First-principles data

r²SCAN+U+rVV10 predicts that CoRe₂O₈·4H₂O (P1̄) has a Co-site μ_spin magnitude (incl. SOC) of 2.63 μ_B and a net spin magnetisation including spin-orbit coupling of 3.00 μB per formula unit.
r2SCAN meta-GGA gives GaAuZr (P6₃/mmc) a Zr-site μ_spin magnitude (incl. SOC) of 0.21 μ_B.
r²SCAN+rVV10 gives NpKCsCl₆ (P3̄1c) a Np-site μ_spin magnitude (incl. SOC) of 2.71 μ_B and a net spin magnetisation including spin-orbit coupling of 2.87 μB per formula unit.
r2SCAN meta-GGA predicts that NiCo₂W (I4/mmm) has a Co-site μ_spin magnitude (incl. SOC) of 1.10 μ_B.
r2SCAN meta-GGA predicts that Co₃MnU₂Si₄ (P4̄m2) has a U-site μ_spin magnitude (incl. SOC) of 1.55 μ_B, a Mn-site μ_spin magnitude (incl. SOC) of 2.91 μ_B and a net spin magnetisation including spin-orbit coupling of 2.52 μB per formula unit.
r²SCAN+rVV10 gives CrInTe₂ (R3̄m) a Cr-site μ_spin magnitude (incl. SOC) of 3.60 μ_B.
r²SCAN+rVV10 predicts that CuGdSrTe₂Se (Cmcm) has a Gd-site μ_spin magnitude (incl. SOC) of 6.97 μ_B.
r2SCAN meta-GGA gives Au₃Mn (P4/mmm) a Mn-site μ_spin magnitude (incl. SOC) of 4.24 μ_B.
r2SCAN meta-GGA predicts that PtIrFeV (Pmmm) has a V-site μ_spin magnitude (incl. SOC) of 1.56 μ_B, a Fe-site μ_spin magnitude (incl. SOC) of 3.09 μ_B, an Ir-site μ_spin magnitude (incl. SOC) of 0.36 μ_B and a net spin magnetisation including spin-orbit coupling of 1.72 μB per formula unit.
r2SCAN meta-GGA predicts that CuPt₆Rh (C2/m) has a Rh-site μ_spin magnitude (incl. SOC) of 0.56 μ_B, a Pt-site μ_spin magnitude (incl. SOC) of 0.12 μ_B and a net spin magnetisation including spin-orbit coupling of 1.25 μB per formula unit.
r²SCAN+U gives Np₂LaLiO₈ (Cmmm) a Np-site μ_spin magnitude (incl. SOC) of 0.87 μ_B.
r2SCAN meta-GGA predicts that Cr₂WV₂ (Cmcm) has a W-site μ_spin magnitude (incl. SOC) of 0.24 μ_B and a net spin magnetisation including spin-orbit coupling of 0.44 μB per formula unit.